{"formula": "Li4CoO4", "sg": "Cmcm", "xc": "r²SCAN+U", "cell volume V [Å³]": 347.0, "number of formula units Z": 4, "volume per atom [Å³]": 9.640}
{"formula": "InZn5", "sg": "P4/mmm", "xc": "optB88-vdW", "unit cell volume (Z = 1) [Å³]": 104.5}
{"formula": "SnGeO4", "sg": "I41md", "xc": "r²SCAN+rVV10", "cell volume [Å³]": 255.2, "number of formula units Z": 4}
{"formula": "KY4Th3As6Te2", "sg": "R-3m, no. 166", "xc": "DFT (PBEsol)", "unit cell volume (hexagonal axes, Z = 3) [Å³]": 1296}
{"formula": "Cr(BF4)2", "sg": "C2/m, no. 12", "xc": "r²SCAN+U+rVV10", "unit cell volume (22 atoms) [Å³]": 249.7}
{"formula": "Tb2MnSe4", "sg": "Fd-3m", "xc": "DFT (r2SCAN)", "unit cell volume (Z = 8) [Å³]": 1563, "volume per atom [Å³]": 27.91}
{"formula": "ordered Cd0.8Hg0.2S", "sg": "P6_3mc, no. 186", "xc": "Stillinger-Weber (force field)", "volume of the unit cell [Å³]": 497.9, "number of atoms in the cell": 20}
{"formula": "ZrNb2N", "sg": "P4/nmm, no. 129", "xc": "DFT (r2SCAN)", "unit cell volume (Z = 2) [Å³]": 123.0, "volume per atom [Å³]": 15.38}